Q: What does r²SCAN with HSE06 band edges give for the V_{Zn} defect in stannite CuZn2GaSe4 (I-42m, No. 121) (remark: further charges may be stable)?
A: The transition level ε(-1/-2) measured from the VBM is 0.40 eV and the transition level ε(-1/-2) measured down from the CBM is 1.40 eV.

Q: What does DD-RSH-CAM give for the V_{Ta} defect in Ba2LaTaO6 (C2/m, No. 12)?
A: The transition level ε(-3/-5) measured from the VBM is 3.19 eV and the transition level ε(-3/-5) measured down from the CBM is 3.12 eV.

Q: What does HSE06 give for the O_{i} defect in Wadsley–Roth Nb9O21(PO4) (I-4, No. 82) (remark: By its imaginary polar vibration the perfect crystal would distort at 0 K, and these numbers are for the undistorted form)?
A: The transition level ε(+2/+1) measured from the VBM is 0.43 eV, the transition level ε(+2/+1) measured down from the CBM is 3.26 eV, the transition level ε(+1/0) measured from the VBM is 1.58 eV, the transition level ε(+1/0) measured down from the CBM is 2.11 eV, the transition level ε(0/-2) measured from the VBM is 2.45 eV and the transition level ε(0/-2) measured down from the CBM is 1.23 eV.

Q: What does DD-RSH-CAM give for the V_{O} defect in delta-UO3 (remark: further charges may be stable; The perfect crystal gains by a distortion that a defect or a carrier set off in another calculation, so it is probably unstable at 0 K, and these numbers are for the undistorted form)?
A: The transition level ε(+2/+1) measured from the VBM is 0.08 eV, the transition level ε(+2/+1) measured down from the CBM is 4.45 eV, the transition level ε(+1/0) measured from the VBM is 3.68 eV and the transition level ε(+1/0) measured down from the CBM is 0.85 eV.

Task: estimate the r²SCAN with HSE06 band edges result for the Si_{Al} defect in Sr6Y2Al4O15 (C2, No. 5) (Wyckoff 4c, x = 0.01, y = 0.5, z = 0.23) (remark: further charges may be stable).
Answer: transition level ε(+1/-1) measured from the VBM 5.23 eV and transition level ε(+1/-1) measured down from the CBM 0.49 eV

Task: estimate the HSE06 result for Se on Sb's site in CdGaSbSe (R3m).
Answer: transition level ε(+1/0) measured from the VBM 0.97 eV and transition level ε(+1/0) measured down from the CBM 0.00 eV

Q: What does HSE06 give for Al on Zn's site in Zn2Sn2As3P (C2)?
A: The transition level ε(+1/0) measured from the VBM is 0.97 eV and the transition level ε(+1/0) measured down from the CBM is 0.00 eV.

Q: What does HSE06 give for the V_{O} defect in BaMoO4 (P2_1/m, No. 11) (crystallographic site 2e, x/a = 0.8, y/b = 0.25, z/c = 0.79) (remark: further charges may be stable)?
A: The transition level ε(+2/+1) measured from the VBM is 3.53 eV, the transition level ε(+2/+1) measured down from the CBM is 2.07 eV, the transition level ε(+1/0) measured from the VBM is 4.58 eV and the transition level ε(+1/0) measured down from the CBM is 1.02 eV.

Task: estimate the DD-RSH-CAM result for the H_{i} defect in Ruddlesden-Popper Rb2CdCl4.
Answer: transition level ε(+1/-1) measured from the VBM 4.74 eV and transition level ε(+1/-1) measured down from the CBM 2.24 eV

Q: What does HSE06 give for the Mg_{Hf}–Lu_{Hf} pair in baddeleyite-type HfO2 (remark: the host may rearrange around Lu_Hf–Mg_Hf(+2); the host may rearrange around Lu_Hf–Mg_Hf(+1))?
A: The transition level ε(+2/+1) measured from the VBM is 0.22 eV and the transition level ε(+2/+1) measured down from the CBM is 5.46 eV.

Task: estimate the PBE0 result for the La_{Zr}–La_{Zr} pair in monoclinic ZrO2 (P2_1/c, No. 14) (remark: the host may rearrange around La_Zr–La_Zr(0)).
Answer: transition level ε(0/-2) measured from the VBM 1.57 eV

Task: estimate the r²SCAN+rVV10 with HSE06 band edges result for the N_{Te} defect in ordered ZnTe0.5Se0.5 (I-42d, No. 122).
Answer: transition level ε(0/-1) measured from the VBM 0.06 eV and transition level ε(0/-1) measured down from the CBM 2.23 eV

Q: What does r²SCAN with HSE06 band edges give for the Al_{Ge} defect in Ge(SeO3)2 (P2_1/c, No. 14)?
A: The transition level ε(0/-1) measured from the VBM is 1.46 eV and the transition level ε(0/-1) measured down from the CBM is 4.37 eV.

Task: estimate the r²SCAN result for the C_{i} defect in non-crystalline Al18.18O63.64Zr18.18 (arithmetic mean over sites) (remark: the same calculation in HSE06 failed its lab check; a learned potential made the glass).
Answer: transition level ε(-2/-4) measured from the VBM 3.36 eV, transition level ε(+1/-2) measured from the VBM 2.68 eV and transition level ε(+2/-4) measured from the VBM 2.90 eV

Q: What does PBE0 give for the V_{O}–Al_{Zn} pair in InGaZnO4 (P2/m, No. 10) (atomically ordered alloy)?
A: The transition level ε(+3/+1) measured from the VBM is 2.70 eV.

Q: What does r²SCAN with HSE06 band edges give for the Cl_{O} defect in SnTa2O6 (C2/c, No. 15) (on the 8f position with (x, y, z) = (0.07, 0.08, 0.59))?
A: The transition level ε(+1/0) measured from the VBM is 2.56 eV and the transition level ε(+1/0) measured down from the CBM is 0.47 eV.